1. Si0.6Al0.4O1.8 gate dielectric on GaN: r²SCAN (remark: a learned potential made the glass) insulator density 2.327 g/cm³, insulator's optical permittivity 2.228
2. (112) Nb2Fe surface (I4/mmm): PBEsol surface energy 2.58 J/m²
3. BaCaFe4O7 (Cc): r2SCAN+U mean phonon frequency (Ba) 83 cm-1, mean phonon frequency (Ca) 221 cm-1, mean phonon frequency (Fe) 228 cm-1, mean phonon frequency (O) 393 cm-1
4. Be2Zn3S2Se3 (R3m): PBEsol (remark: without LO-TO splitting) highest zone-center phonon 586 cm⁻¹
5. LaYSb (I4/mmm): r2SCAN+rVV10 magnetic moment 0.16 μB per atom
6. zinc blende GaAs, Si–vacancy defect pair (Si_Ga–v_As): HSE06 (remark: Si_Ga–v_As(-1) can rearrange into a lower defect; Si_Ga–v_As can rearrange into a lower defect; v_As can rearrange into a lower defect) binding energy (positive if they attract) (Fermi level at the conduction band's bottom) 0.62 eV
7. Sn2P2S6 (R-3): r2SCAN+rVV10 density 3.39 g/cm³, energy above competing phases 65 meV/atom, cohesive energy 3.61 eV/atom; vs experiment: Sn2P2S6 (monoclinic, Pc): density = 3.574 g/cm³ (single crystal, calculated from X-ray cell)
8. ScSbS3 (Pnma): HSE06 theoretical band gap 2.11 eV
9. tavorite LiFe(SO4)F: r2SCAN+U hole mass (along a) 42 m_e
10. Ti3Re23Si3 (R3m): r²SCAN shear modulus 111 GPa, Young's modulus 298 GPa
11. HfRu2P2 (I4/mmm): TM formation energy -0.85 eV per atom
12. argutite (GeO2), T = 600 K: r²SCAN cubic forces at classical thermal displacements percent of harmonic 15, four phonon percent of heat carrying phonons scattering 6, tunnelling percent of conductivity 2
13. (100) rutile-type NiF2 surface, terminated by F over Ni, from the bulk band edges: r2SCAN+U surface electron affinity 4.10 eV
14. Cmcm ZrGe2(021) on R-3m RbLaSe2(0001): r2SCAN+rVV10 (remark: this method failed a lab check: work of separation) work of separation 0.27 J/m²
15. Fe2Te3 (C2/m): r2SCAN+rVV10 bulk modulus 51 GPa
16. amorphous As45Ge25Se30: r2SCAN+rVV10 (remark: a learned potential made the glass; this method failed its lab check; its conductivities tend to be low) Allen-Feldman thermal conductivity (100 K) 0.163 W/(m K), Allen-Feldman thermal conductivity (150 K) 0.175 W/(m K), Allen-Feldman thermal conductivity (200 K) 0.180 W/(m K), Allen-Feldman thermal conductivity (250 K) 0.183 W/(m K), Allen-Feldman thermal conductivity (400 K) 0.185 W/(m K), Allen-Feldman thermal conductivity (500 K) 0.186 W/(m K)
17. Al2W3O12 (Pbcn): r2SCAN, harmonic (remark: without LO-TO splitting) highest zone-center phonon 1059 cm⁻¹
18. CrPd3 (I4/mmm), -1.6% biaxial strain in the (001) plane: r²SCAN density of states within about 0.2 eV of the Fermi level 1.231 states/eV per atom, spin polarisation near the Fermi level 63.97 %, largest spin moment on one atom 3.508 μB
19. RbScGeTe3 (P2_1/m): r2SCAN+rVV10 shifted to the HSE06 gap refractive index at long wavelengths 3.05, electronic permittivity 9.29, refractive index at 589 nm 3.38, birefringence at long wavelengths 0.742, birefringence at 589 nm 0.558, onset of direct absorption at 1 per μm 1.34 eV
20. Ba8Rh3RuO16 (I4/mmm): r²SCAN mean Bader basin volume (Ba) 22.6 Å³, mean Bader basin volume (Rh) 10.9 Å³, mean Bader basin volume (Ru) 9.8 Å³, mean Bader basin volume (O) 12.8 Å³
21. CaRuRhB2 (I-4m2): r²SCAN plasma frequency 4.11 eV, rms Fermi velocity 5.46 ×10⁵ m/s, resistivity times mean free path 16.3 ×10⁻¹⁶ Ω m², lowest plasma frequency 2.79 eV, highest plasma frequency 4.63 eV, resistivity times mean free path along best axis 12.7 ×10⁻¹⁶ Ω m²
22. YNiP2 (I-4m2): r²SCAN volume 16.6 Å³ per atom
23. Zr3AsTe3 (P2_1/m): r2SCAN+rVV10 shear modulus 40.0 GPa, Young's modulus 98.6 GPa, Poisson ratio 0.23, density 6.69 g/cm³, hydrostatic bulk modulus 61.2 GPa, universal anisotropy index 0.68
24. Na3AlO3 (P2_1/c): HSE06 theoretical band gap 4.47 eV
25. Zr6FeCo (Amm2): r²SCAN nearest neighbours (Zr–Co) 2.60 Å, nearest neighbours (Zr–Fe) 2.61 Å
26. TiMo2C2 (Cmcm): r²SCAN volume 11.2 Å³ per atom
27. Rb3U2NpTe6 (C2/m): r2SCAN+rVV10 distance to the next valence band of its spin 0.01 eV
28. (NH4)2NaAlF6 (Fm-3m), holes: r2SCAN + SOC (remark: The holes are so heavy that they may hop rather than move in bands, which the calculation assumes) Seebeck coefficient at 300 K (doping 1e+18 per cm³) 843 μV/K, Seebeck coefficient at 300 K (doping 1e+19 per cm³) 644 μV/K, Seebeck coefficient at 300 K (doping 1e+20 per cm³) 446 μV/K, Seebeck coefficient at 300 K (doping 1e+21 per cm³) 247 μV/K
29. Sc2RuPt (P4/mmm): r²SCAN reflectance (450 nm) 39 %, reflectance (550 nm) 49 %, reflectance (633 nm) 60 %, reflectance (650 nm) 61 %
30. BaTa2Se2S4 (Cm), under an applied pressure of 2 GPa: HSE06 longest distance from Ta to its first shell of neighbours 2.821 Å, change in volume -4.291 %
31. SrMg3Ga (P21/m), (100) surface, ending in Mg over Sr: r²SCAN outer atoms move out from slab middle (Mg) -0.24 Å
32. Nb4Mn4Ni4Al3Ga (P-43m): LDA volume 12.7 Å³ per atom